DFT results

Crystal; Space group; Theory; Result
Zn₃In; Cmcm, No. 63; DFT (r2SCAN); "electrons per atom (filled shells, Zn 3d) 10; band centre from the Fermi level (filled shells, Zn 3d) -7.90 eV; electrons per atom (filled shells, In 5s) 1.6; band centre from the Fermi level (filled shells, In 5s) -5.29 eV; electrons per atom (filled shells, In 5p) 2.7; band centre from the Fermi level (filled shells, In 5p) -3.71 eV"
Ti₄VGa₅; P4/mmm, No. 123; DFT (r2SCAN); "electrons per atom (filled shells, Ga 4p) 2.4; band centre from the Fermi level (filled shells, Ga 4p) -3.38 eV"
Li₆U₂ZrN₆; P3̄1m, No. 162; DFT (r2SCAN); "electrons per atom (filled shells, U 6d) 1.9; band centre from the Fermi level (filled shells, U 6d) -4.74 eV; electrons per atom (filled shells, U 5f) 2.8; band centre from the Fermi level (filled shells, U 5f) -1.73 eV; electrons per atom (filled shells, Zr 4d) 2.2; band centre from the Fermi level (filled shells, Zr 4d) -4.45 eV"
MgNiPt₂; P4/mmm, No. 123; DFT (r2SCAN); "electrons per atom (filled shells, Ni 3d) 8.7; band centre from the Fermi level (filled shells, Ni 3d) -1.90 eV; electrons per atom (filled shells, Pt 5d) 9.3; band centre from the Fermi level (filled shells, Pt 5d) -3.44 eV"
ScHfZnAl; F4̄3m, No. 216; DFT (r2SCAN); "electrons per atom (filled shells, Sc 3d) 2.0; band centre from the Fermi level (filled shells, Sc 3d) -1.80 eV; electrons per atom (filled shells, Hf 5d) 3.4; band centre from the Fermi level (filled shells, Hf 5d) -2.06 eV; electrons per atom (filled shells, Zn 3d) 9.9; band centre from the Fermi level (filled shells, Zn 3d) -7.48 eV"
Ho₂YbSe₄; Pnma, No. 62; r²SCAN+rVV10; "electrons per atom (filled shells, Ho 5d) 1.8; electrons per atom (filled shells, Yb 5d) 1.6; electrons per atom (filled shells, Yb 4f) 13.8; electrons per atom (filled shells, Se 4p) 4.7; band centre from the Fermi level (filled shells, Se 4p) -3.83 eV"
MgSiP₂; Pna2₁, No. 33; DFT (r2SCAN); "electrons per atom (filled shells, Si 3p) 2.4; electrons per atom (filled shells, P 3p) 4.2; band centre from the valence band top (filled shells, P 3p) -2.32 eV"
NaAgGeF₆; P3̄1c, No. 163; DFT (r2SCAN); "electrons per atom (filled shells, Ag 4d) 10; band centre from the valence band top (filled shells, Ag 4d) -0.53 eV; electrons per atom (filled shells, Ge 4s) 0.5; band centre from the valence band top (filled shells, Ge 4s) -8.86 eV; electrons per atom (filled shells, Ge 4p) 0.7; band centre from the valence band top (filled shells, Ge 4p) -6.16 eV"
HfZrPd₂Cu₂Ga₂; P4̄m2, No. 115; DFT (r2SCAN); "electrons per atom (filled shells, Cu 3d) 9.7; band centre from the Fermi level (filled shells, Cu 3d) -3.37 eV; electrons per atom (filled shells, Ga 4s) 1.2; band centre from the Fermi level (filled shells, Ga 4s) -7.10 eV; electrons per atom (filled shells, Ga 4p) 2.7; band centre from the Fermi level (filled shells, Ga 4p) -3.15 eV"
Ti₆AuGa₅; Immm, No. 71; DFT (r2SCAN); "electrons per atom (filled shells, Ti 3d) 2.9; band centre from the Fermi level (filled shells, Ti 3d) -1.56 eV; electrons per atom (filled shells, Au 5d) 9.5; band centre from the Fermi level (filled shells, Au 5d) -5.46 eV; electrons per atom (filled shells, Ga 4s) 1.1; band centre from the Fermi level (filled shells, Ga 4s) -6.95 eV"
Cs₂RbIrO₆; Fm3̄m, No. 225; DFT (r2SCAN); "electrons per atom (filled shells, Cs 5p) 5.9; band centre from the valence band top (filled shells, Cs 5p) -6.56 eV; electrons per atom (filled shells, Rb 4p) 5.9; band centre from the valence band top (filled shells, Rb 4p) -8.80 eV; electrons per atom (filled shells, Ir 5d) 5.4; band centre from the valence band top (filled shells, Ir 5d) -6.02 eV"
Y₂MnCoSi₂; P4̄m2, No. 115; DFT (r2SCAN); "electrons per atom (filled shells, Si 3p) 3.3; band centre from the Fermi level (filled shells, Si 3p) -2.94 eV"
Sr4MgRh; C2/c; DFT (r2SCAN); "electrons per atom (filled shells, Rh 4d) 9.0; band centre from the Fermi level (filled shells, Rh 4d) -1.73 eV"
La₂Ga; Immm, No. 71; DFT (r2SCAN); "electrons per atom (filled shells, Ga 4p) 1.9; band centre from the Fermi level (filled shells, Ga 4p) -1.38 eV"
HfMoCo₄; F4̄3m, No. 216; DFT (r2SCAN); "electrons per atom (filled shells, Hf 5d) 3.2; band centre from the Fermi level (filled shells, Hf 5d) -2.61 eV; electrons per atom (filled shells, Mo 4d) 5.5; band centre from the Fermi level (filled shells, Mo 4d) -2.05 eV; electrons per atom (filled shells, Co 3d) 7.7; band centre from the Fermi level (filled shells, Co 3d) -2.69 eV"
RbPrS2; R-3m; r²SCAN+rVV10; "electrons per atom (filled shells, Rb 4p) 6.0; band centre from the valence band top (filled shells, Rb 4p) -9.88 eV; electrons per atom (filled shells, Pr 5d) 1.8; electrons per atom (filled shells, S 3p) 4.9; band centre from the valence band top (filled shells, S 3p) -1.16 eV"
Hf₂Pd₄In₃; P3̄m1, No. 164; DFT (r2SCAN); "electrons per atom (filled shells, Hf 5d) 2.8; band centre from the Fermi level (filled shells, Hf 5d) -2.87 eV; electrons per atom (filled shells, Pd 4d) 9.3; band centre from the Fermi level (filled shells, Pd 4d) -3.66 eV; electrons per atom (filled shells, In 5s) 1.0; band centre from the Fermi level (filled shells, In 5s) -6.59 eV"
NbCo₄Au; F4̄3m, No. 216; DFT (r2SCAN); "electrons per atom (filled shells, Nb 4d) 4.4; band centre from the Fermi level (filled shells, Nb 4d) -2.99 eV; electrons per atom (filled shells, Co 3d) 7.8; band centre from the Fermi level (filled shells, Co 3d) -2.91 eV; electrons per atom (filled shells, Au 5d) 9.6; band centre from the Fermi level (filled shells, Au 5d) -5.53 eV"
AgPd₂Se₃; P3̄m1, No. 164; DFT (r2SCAN); "electrons per atom (filled shells, Ag 4d) 9.9; band centre from the Fermi level (filled shells, Ag 4d) -3.47 eV; electrons per atom (filled shells, Pd 4d) 8.9; band centre from the Fermi level (filled shells, Pd 4d) -2.90 eV; electrons per atom (filled shells, Se 4p) 4.4; band centre from the Fermi level (filled shells, Se 4p) -2.89 eV"
KPb₂Br₅; I4/mcm, No. 140; r²SCAN+rVV10; "electrons per atom (filled shells, K 3p) 6.0; band centre from the valence band top (filled shells, K 3p) -12.23 eV; electrons per atom (filled shells, Pb 6s) 2.0; band centre from the valence band top (filled shells, Pb 6s) -6.39 eV; electrons per atom (filled shells, Pb 6p) 1.4; electrons per atom (filled shells, Br 4p) 5.5"
NaLiCeF₆; P3̄1c, No. 163; DFT (r2SCAN); "electrons per atom (filled shells, Ce 5d) 1.2; band centre from the valence band top (filled shells, Ce 5d) -1.93 eV; electrons per atom (filled shells, Ce 4f) 0.8; band centre from the valence band top (filled shells, Ce 4f) -0.77 eV; electrons per atom (filled shells, F 2p) 5.5; band centre from the valence band top (filled shells, F 2p) -1.02 eV"
RbIn₄; I4/mmm, No. 139; DFT (r2SCAN); "electrons per atom (filled shells, Rb 4p) 6.0; band centre from the Fermi level (filled shells, Rb 4p) -12.06 eV; electrons per atom (filled shells, In 5s) 1.2; band centre from the Fermi level (filled shells, In 5s) -5.29 eV; electrons per atom (filled shells, In 5p) 2.0; band centre from the Fermi level (filled shells, In 5p) -2.57 eV"
Ca₂ZnSb₂; Cmc2₁, No. 36; r²SCAN+rVV10; "electrons per atom (filled shells, Zn 3d) 10; band centre from the valence band top (filled shells, Zn 3d) -7.56 eV; electrons per atom (filled shells, Sb 5s) 1.8; band centre from the valence band top (filled shells, Sb 5s) -9.30 eV; electrons per atom (filled shells, Sb 5p) 4.8; band centre from the valence band top (filled shells, Sb 5p) -2.22 eV"
TcO₃F; P2₁/c, No. 14; r²SCAN+rVV10; "electrons per atom (filled shells, Tc 4d) 4.2; band centre from the valence band top (filled shells, Tc 4d) -4.36 eV; electrons per atom (filled shells, O 2p) 4.5; band centre from the valence band top (filled shells, O 2p) -2.02 eV; electrons per atom (filled shells, F 2p) 5.6; band centre from the valence band top (filled shells, F 2p) -3.09 eV"
Ba₂In₂O₅; C2/c, No. 15; DFT (r2SCAN); "electrons per atom (filled shells, O 2p) 5.1; band centre from the valence band top (filled shells, O 2p) -1.60 eV"
Zr₂Ti₃Rh; R3̄m, No. 166; DFT (r2SCAN); "electrons per atom (filled shells, Zr 4d) 3.2; band centre from the Fermi level (filled shells, Zr 4d) -1.26 eV; electrons per atom (filled shells, Ti 3d) 2.9; band centre from the Fermi level (filled shells, Ti 3d) -1.32 eV; electrons per atom (filled shells, Rh 4d) 8.3; band centre from the Fermi level (filled shells, Rh 4d) -3.31 eV"
La₃Ga₃Al₂; Cmcm, No. 63; DFT (r2SCAN); "electrons per atom (filled shells, Ga 4p) 2.2; band centre from the Fermi level (filled shells, Ga 4p) -2.05 eV; electrons per atom (filled shells, Al 3p) 2.0; band centre from the Fermi level (filled shells, Al 3p) -2.87 eV"
La₅Rh₂Ag₂; Cmce, No. 64; DFT (r2SCAN); "electrons per atom (filled shells, La 5d) 2.2; band centre from the Fermi level (filled shells, La 5d) -1.88 eV; electrons per atom (filled shells, La 4f) 0.2; band centre from the Fermi level (filled shells, La 4f) -1.81 eV; electrons per atom (filled shells, Rh 4d) 8.3; band centre from the Fermi level (filled shells, Rh 4d) -2.59 eV"
Sr₂As; Pnnm, No. 58; r²SCAN+rVV10; "electrons per atom (filled shells, As 4s) 1.8; band centre from the Fermi level (filled shells, As 4s) -10.20 eV; electrons per atom (filled shells, As 4p) 5.0; band centre from the Fermi level (filled shells, As 4p) -2.15 eV"
Rb₃Mg₂SnBr₉; P3̄m1, No. 164; r²SCAN+rVV10; "electrons per atom (filled shells, Rb 4p) 6.0; band centre from the valence band top (filled shells, Rb 4p) -10.38 eV; electrons per atom (filled shells, Sn 5s) 1.9; band centre from the valence band top (filled shells, Sn 5s) -4.75 eV; electrons per atom (filled shells, Sn 5p) 1.5; electrons per atom (filled shells, Br 4p) 5.7"
CaLaPt₂; Amm2, No. 38; DFT (r2SCAN); "electrons per atom (filled shells, La 5d) 2.1; band centre from the Fermi level (filled shells, La 5d) -2.97 eV; electrons per atom (filled shells, La 4f) 0.2; band centre from the Fermi level (filled shells, La 4f) -2.51 eV; electrons per atom (filled shells, Pt 5d) 9.2; band centre from the Fermi level (filled shells, Pt 5d) -3.17 eV"
Y₈Ge₅Te; I4̄, No. 82; DFT (r2SCAN); "electrons per atom (filled shells, Y 4d) 2.0; band centre from the Fermi level (filled shells, Y 4d) -2.43 eV; electrons per atom (filled shells, Ge 4s) 1.4; band centre from the Fermi level (filled shells, Ge 4s) -8.44 eV; electrons per atom (filled shells, Ge 4p) 3.2; band centre from the Fermi level (filled shells, Ge 4p) -2.16 eV"